First-principles data

| Crystal | Space group | Method | Result |
|---|---|---|---|
| ScWP2 | P1 | r2SCAN+rVV10 | energy above competing phases 85 meV/atom; cohesive energy 5.91 eV/atom |
| CaAlO2 | P1 | DFT (r2SCAN) | energy above competing phases 67 meV/atom; states at Fermi level 0.06 per eV per atom |
| MnCo2Al3 | P-3m1 | DFT (r2SCAN) | energy above competing phases 69 meV/atom; states at Fermi level 0.34 per eV per atom |
| ordered CdSb0.5As0.5 | Pca21 | r2SCAN+rVV10 | energy above competing phases 4 meV/atom |
| Ca9Sn3Si4O16I8 | P1 | r2SCAN+rVV10 | energy above competing phases 27 meV/atom |